Computed values

compound	symmetry	system	theory	result
Mn2P2Sr	I4/mmm	T = 600 K	DFT-r2SCAN	κ_lat 2.4 W/m-K; isotope-pure lattice thermal conductivity (LTC) 2.4 W/m-K; phonon thermal conductivity for a grain size of 100 nm 2.0 W/m-K; lattice thermal diffusivity 1.2 mm²/s; constant-volume heat capacity 2.05 MJ/(m³ K); anharmonic phonon linewidth as a percentage of phonon frequency (weighted by heat capacity) 2.9
ordered Mg0.75Zn0.25O	Cmmm	T = 300 K	DFT-r2SCAN	κ_lat 19 W/m-K; isotope-pure lattice thermal conductivity (LTC) 20 W/m-K; phonon thermal conductivity for a grain size of 100 nm 11 W/m-K; lattice thermal diffusivity 5.6 mm²/s; constant-volume heat capacity 3.38 MJ/(m³ K); anharmonic phonon linewidth as a percentage of phonon frequency (weighted by heat capacity) 1.5
Sr3Ta6Si4O26	P-62m	at 300 K	DFT-r2SCAN	κ_lat 1.5 W/m-K; isotope-pure lattice thermal conductivity (LTC) 1.5 W/m-K; phonon thermal conductivity for a grain size of 100 nm 1.4 W/m-K; lattice thermal diffusivity 0.66 mm²/s; constant-volume heat capacity 2.21 MJ/(m³ K); anharmonic phonon linewidth as a percentage of phonon frequency (weighted by heat capacity) 5.8
Se4SnZn2	I-42m	T = 600 K	r2SCAN+rVV10	lattice thermal conductivity along the a axis 2.3 W/m-K; phonon thermal conductivity along b 2.3 W/m-K; lattice thermal conductivity along the c axis 3.3 W/m-K
chalcopyrite MgSiAs2	I-42d	at 600 K	DFT-r2SCAN	κ_lat 9.2 W/m-K; isotope-pure lattice thermal conductivity (LTC) 9.3 W/m-K; phonon thermal conductivity for a grain size of 100 nm 4.9 W/m-K; lattice thermal diffusivity 5.4 mm²/s; constant-volume heat capacity 1.72 MJ/(m³ K); anharmonic phonon linewidth as a percentage of phonon frequency (weighted by heat capacity) 1.4
AuBiO3	Pnma	T = 300 K	r2SCAN+rVV10	lattice thermal conductivity along the a axis 2.4 W/m-K; phonon thermal conductivity along b 9.2 W/m-K; lattice thermal conductivity along the c axis 7.3 W/m-K
Al4BaO7	Pnma	T = 600 K	DFT-r2SCAN	κ_lat 1.7 W/m-K; isotope-pure lattice thermal conductivity (LTC) 1.7 W/m-K; phonon thermal conductivity for a grain size of 100 nm 1.7 W/m-K; lattice thermal diffusivity 0.63 mm²/s; constant-volume heat capacity 2.71 MJ/(m³ K); anharmonic phonon linewidth as a percentage of phonon frequency (weighted by heat capacity) 6.5
Fe2MgO6Sn	R3	T = 300 K	r2SCAN+U	κ_lat 10 W/m-K; isotope-pure lattice thermal conductivity (LTC) 10 W/m-K; phonon thermal conductivity for a grain size of 100 nm 5.7 W/m-K; lattice thermal diffusivity 3.5 mm²/s; constant-volume heat capacity 2.93 MJ/(m³ K); anharmonic phonon linewidth as a percentage of phonon frequency (weighted by heat capacity) 1.5